Calculated properties

K2MoOCl5 (potassium oxopentachloromolybdate(V)) (Pnma) | r2SCAN+U+rVV10 | electron effective mass for density of states calculations: 15 m₀ | effective DOS N_c (T = 300 K): 1.5e+21 per cm³ | energy separation to the next conduction band of the same spin: 0.00 eV | m_h: 31 m₀ | m_h* (DOS): 15 m₀ | valence-band effective DOS at room temperature: 1.5e+21 per cm³
TaW2Mo (F-43m) | r2SCAN meta-GGA | CIELAB lightness L*: 78 | CIE 1976 a* coordinate: 2 | CIELAB yellow-blue coordinate b*: 0.00 | C*: 2
chalcopyrite silver gallium sulfide (I-42d) | HSE06+D3 | total magnetic moment per atom: 0.00 Bohr magnetons per atom
LaAuOS (Cmme) | r2SCAN meta-GGA | average electron effective mass: 0.90 m₀
Tl2InI3 (Immm) | r2SCAN+rVV10 | I 5p orbital occupancy per atom: 5.2 | iodine 5p band centre (filled states only, valence band top at zero): -2.32 eV
CaCe3Se4 (Cmmm) | GGA-PBEsol | total magnetic moment per atom: 0.37 Bohr magnetons per atom
Tb5NiPb3 (P6_3/mcm) | r2SCAN meta-GGA | optical dielectric constant (real part, 633 nm): 2.6 | imaginary part of the dielectric function at 633 nm: 16
FeNi4Zn3 (P4/mmm), Ag_Ni (next to 4 Fe, 4 Ni and 4 Zn), 6.25% Ag doping | GGA-PBEsol | D(E) averaged from about 0.4 eV below to about 0.4 eV above E_F: 0.545 states/eV per atom | spin polarisation near the Fermi level: -25.45 % | total magnetization of the cell: 12.84 Bohr magnetons | highest spin moment of any atom: 2.628 Bohr magnetons
TaNb4Sb4 (I4/m) | r2SCAN meta-GGA | C11: 148 GPa | C12: 102 GPa | C13: 63.1 GPa | C33: 169 GPa | C44: 81.2 GPa | C66: 73.9 GPa
ordered In0.125Al0.875P0.75As0.25 (Cm), S_As (site 1 of 2), 1 in every 4 substituted | r2SCANh | calculated largest E_g near the Fermi energy: 1.740 eV | calculated gap between the highest occupied and lowest unoccupied levels: 0.000 eV
Ca2GdBiO6 (R3) | r2SCAN + spin-orbit coupling | spin-only magnetisation: 0.56 T
Hf3Mn2Ag (P4/mmm) | PBEsol+DMFT | maximum PM-phase persistent d-shell moment: 0.320 Bohr magnetons | max. instantaneous d moment: 1.813 Bohr magnetons | mass enhancement m*/m: 1.269
BaAgGa6 (P4/mmm) | GGA-PBEsol | heat of formation: -0.32 eV atom⁻¹
BaPdAuGaSn (P4/nmm) | r2SCAN meta-GGA | R(450 nm): 47 % | R(550 nm): 59 % | R(633 nm): 66 % | R(650 nm): 66 %
Ba4Sm2Cu2O9 (P-4n2) | r2SCAN+U (remark: 4f levels left out) | calculated electronic band gap: 2.00 eV
Pbcn W2C(101) on Pm-3m CsBr(110) | r2SCAN+rVV10 | shortest distance across the interface: 2.61 Å | interfacial dipole energy: 2.41 eV